First-principles data

## strontium calcium bismuth oxide Sr2Ca2Bi2O (I4/mmm, tetragonal), hole-type charge carriers
HSE06 + spin-orbit coupling results
Seebeck coefficient α for a doping density of 1e+18/cm³ at 300 K: 354 uV/K
Seebeck coefficient α for a doping density of 1e+19/cm³ at 300 K: 180 uV/K
Seebeck coefficient α for a doping density of 1e+20/cm³ at 300 K: 71 uV/K

## film of ThRh3(100) on BaSrTi2O6(110) [perovskite (100)]
r²SCAN+rVV10 with HSE06 band edges results
remark: this method failed a lab check: a barrier's change between two metals on one substrate
electron Schottky barrier: 0.23 eV
hole Schottky barrier: 3.07 eV

## yttrium chromium carbide Y2Cr2C3 (C2/m, monoclinic)
r²SCAN results
C44: 56.9 GPa
C55: 92.2 GPa
C66: 96.7 GPa
C15: -33.6 GPa
C25: 12.0 GPa
C35: 27.0 GPa

## Sr2NAt (R-3m, rhombohedral)
r²SCAN+rVV10 results
average QTAIM atomic volume of Sr: 19.8 Å^3
average QTAIM atomic volume of N: 24.4 Å^3
average QTAIM atomic volume of At: 46.6 Å^3

## yttrium gallium vanadium oxide Y3Ga3V2O12 (Ia-3d, cubic)
r²SCAN results
remark: the magnetic order is undecided
magnetic moment: 0.2 μB per atom

## potassium protactinium plutonium selenide K2PaPuSe4 (P2/m, monoclinic)
r²SCAN+rVV10 results
Pa 6d partial density of states at the Fermi level per eV per Pa atom: 0.49
Pa 5f partial density of states at the Fermi level per eV per Pa atom: 1.81
Pu 6d partial density of states at the Fermi level per eV per Pu atom: 0.27
Pu 5f partial density of states at the Fermi level per eV per Pu atom: 1.96
Se 4p partial density of states at the Fermi level per eV per Se atom: 0.040

## Mn2Pd6Sn (P-1)
r²SCAN results
magnetic moment: 0.0 μB per atom

## Sc5CuZn4 intermetallic (P4/mmm, tetragonal), (101) surface, 9.6 Å thick film
optPBE-vdW results
remark: doubtful: it includes the strain energy of another functional's geometry
surface energy: 1.6 J/m²

## CaAuGa6 (P4/mmm)
r²SCAN results
calculated band gap: 0.0 eV

## LaPdZn2Al intermetallic (Imm2, orthorhombic)
r²SCAN results
n(La 5d) per atom summed over filled states: 2.3
occupied La 5d band centre relative to E_F: -2.16 eV
n(La 4f) per atom summed over filled states: 0.2
occupied La 4f band centre relative to E_F: -1.54 eV
n(Pd 4d) per atom summed over filled states: 9.4
occupied Pd 4d band centre relative to E_F: -3.44 eV

## yttrium carbide Y5C (R-3m, rhombohedral), uniaxial strain ε = -1.2% along [1-100]
MACE-MPA-0 (machine-learned potential) results
strain energy per atom: 1.065 meV per atom
uniaxial stress (+ tensile, − compressive): -1.025 GPa

## tantalum silicide Ta2Si (I4/mcm, tetragonal)
r²SCAN results
temperature coefficient of resistivity at 300 K: 0.36 % per K
electrical resistivity at 77 K: 6.0 micro-ohm cm
resistivity of a 8 nm nanowire along the most favorable of the three axes at 300 K: 39 micro-ohm cm
current-weighted average electron MFP ⟨ℓ⟩ at 300 K: 5.2 nm
Drude relaxation time at 300 K: 10 fs
κ_e (Wiedemann–Franz, 300 K): 21 W/mK

## Co5Ge3 (C2/c)
r²SCAN+DMFT at 600 K with a fixed double counting, paramagnetic results
energy gap from paramagnetic DMFT: 0.0 eV
largest DMFT instantaneous on-site magnetic moment (z component): 1.44 Bohr magnetons
largest long-lived local moment along one axis in paramagnetic DMFT: 0.36 Bohr magnetons

## titanium cobalt silicide Ti3Co2Si4 (C2/m, monoclinic)
r²SCAN results
E_form: -0.7 eV atom⁻¹

## Rb2SnBr2F4 (I4/mmm, tetragonal)
r²SCAN+rVV10 results
formation energy relative to the convex hull: 59 meV per atom
atomization energy per atom: 3.73 eV atom⁻¹
mass per unit volume: 4.29 g/cm^3
heat of formation with spin-orbit effects included: -2.438 eV atom⁻¹

## HfPtAl intermetallic (P-62c, hexagonal)
r²SCAN results
B_0: 175 GPa